Within DFT (r2SCAN), ordered Sr0.5Ca0.5Pt [P-6m2] is found to have a volume per atom of 26 Å^3/atom. Within r²SCAN+rVV10, the (101) surface of Fe2Ge [Pbcm] (remark: perhaps lowered by a distortion) is found to have a surface formation energy of 1.5 J/m2. Within DFT (r2SCAN), Mg3Ge3Se4S2 [P-3m1] (carriers: holes, per-atom: 0.1) is found to have a superconducting critical temperature Tc at a hole concentration of 0.1 per atom in r2SCAN of 16.1 K, a superconducting critical temperature Tc at a hole doping of 0.1 per atom (anisotropic theory, r2SCAN) of 15.8 K, a r2SCAN electron-phonon coupling constant λ at a doping of 0.1 holes per atom of 1.60 and an ω_log (r2SCAN, 0.1 holes/atom) of 10.3 meV. RaPaO2N [P4/mmm] was studied in DFT (r2SCAN), where its magnitude of the O quadrupole coupling constant equals 1.23 MHz, its highest nuclear quadrupole resonance frequency of oxygen equals 0.359 MHz, its main component Vzz of the EFG tensor at N equals -2.51 ×10²¹ V/m², its ηQ(N) equals 0.00, its magnitude of the N quadrupole coupling constant equals 1.24 MHz and its highest nuclear quadrupole resonance frequency of nitrogen equals 0.931 MHz.